amorphous Ga63Zn32Mg5 oxide by r2SCAN+rVV10 (remark: a learned potential made the glass) → vibrational entropy at room temperature 2.47 k_B per atom, zero-point energy (ZPE) 67.5 meV per atom
amorphous Fe–Zr–Co alloy (68 at.% Fe, 20 at.% Zr and 12 at.% Co) by r2SCAN meta-GGA (remark: a learned potential made the glass) → vibrational entropy at room temperature 3.78 k_B per atom, zero-point energy (ZPE) 33.9 meV per atom
amorphous Si60Mg40 oxynitride with 46% N by r2SCAN+rVV10 (remark: a learned potential made the glass) → vibrational entropy at room temperature 1.58 k_B per atom, zero-point energy (ZPE) 96.8 meV per atom
amorphous Ge28As27Te26S19 by r2SCAN+rVV10 (remark: a learned potential made the glass) → vibrational entropy at room temperature 4.69 k_B per atom, zero-point energy (ZPE) 29.1 meV per atom
a-Hf0.58Al0.42Ox by r2SCAN+rVV10 (remark: a learned potential made the glass) → vibrational entropy at room temperature 2.10 k_B per atom, zero-point energy (ZPE) 76.4 meV per atom
amorphous Hf82Si13Y5 oxide by r2SCAN+rVV10 (remark: a learned potential made the glass) → vibrational entropy at room temperature 2.37 k_B per atom, zero-point energy (ZPE) 71.8 meV per atom
amorphous Ni–Co–Zr alloy (54 at.% Ni, 27 at.% Co and 19 at.% Zr) by r2SCAN meta-GGA (remark: a learned potential made the glass) → vibrational entropy at room temperature 3.85 k_B per atom, zero-point energy (ZPE) 33.2 meV per atom
a-Ge–Te–S (43 at.% Ge, 17 at.% Te and 40 at.% S) by r2SCAN+rVV10 (remark: a learned potential made the glass) → vibrational entropy at room temperature 4.34 k_B per atom, zero-point energy (ZPE) 33.2 meV per atom